First-principles data

Calculations on SnHfSrS5 [P21/m, No. 11] with DFT-r2SCAN yield a density of 4.78 g/cm³, an energy above competing phases of 29 meV/atom and a cohesive energy of 4.74 eV/atom.

Calculations on Mo5W7 [Cmmm, No. 65] with DFT-r2SCAN yield a density of 15.47 g/cm³, an energy above competing phases of 7 meV/atom, a cohesive energy of 6.99 eV/atom and a states at Fermi level of 0.46 per eV per atom.

With DFT-r2SCAN, we obtain for AgLuGe [P-62m, No. 189] a density of 10.04 g/cm³, an energy above competing phases of -57 meV/atom, a cohesive energy of 4.33 eV/atom and a states at Fermi level of 0.10 per eV per atom.

With DFT-r2SCAN, we obtain for IrTc [P-6m2, No. 187] a density of 17.09 g/cm³, an energy above competing phases of 92 meV/atom, a cohesive energy of 6.92 eV/atom and a states at Fermi level of 0.71 per eV per atom.

Calculations on RhFe3NbHf [P63mc, No. 186] with DFT-r2SCAN yield a density of 10.30 g/cm³, an energy above competing phases of 91 meV/atom, a cohesive energy of 5.61 eV/atom and a states at Fermi level of 0.54 per eV per atom.

With r2SCAN+rVV10, we obtain for Pt3Te26 [C2/m, No. 12] a density of 6.95 g/cm³, an energy above competing phases of 104 meV/atom, a cohesive energy of 2.88 eV/atom and a states at Fermi level of 0.47 per eV per atom.

With r2SCAN+D3(BJ), we obtain for CH3SnNO [Pnma, No. 62] a density of 2.843 g/cm³, a mean distance to the nearest neighbour of 1.475 Å, a lattice constant a of 7.834 Å, a lattice constant b of 6.935 Å, a lattice constant c of 7.042 Å and a mean distance from the Sn site to its 3 nearest neighbours of 1.692 Å.

Calculations on melt-quenched amorphous InSiSnOx (In:Si:Sn = 75:19:6) with r2SCAN+rVV10 (remark: a learned potential made the glass) yield a density of 6.15 g/cm³.

Calculations on Ir2SrO5 [P42/mnm, No. 136] with DFT-r2SCAN yield a density of 9.29 g/cm³, an energy above competing phases of 89 meV/atom, a cohesive energy of 5.20 eV/atom and a states at Fermi level of 0.40 per eV per atom.

Calculations on Zr6Tl3N4 [P63/mmc, No. 194] with DFT-r2SCAN yield a density of 9.35 g/cm³, an energy above competing phases of 82 meV/atom, a cohesive energy of 5.79 eV/atom and a states at Fermi level of 0.55 per eV per atom.

Calculations on B20 BeAu with DFT-r2SCAN yield a density of 13.29 g/cm³, an energy above competing phases of -10 meV/atom, a cohesive energy of 3.74 eV/atom and a states at Fermi level of 0.27 per eV per atom.

Calculations on Nb2Mg4O9 [P-3c1, No. 165] with DFT-r2SCAN yield a density of 4.39 g/cm³, an energy above competing phases of -16 meV/atom and a cohesive energy of 6.02 eV/atom.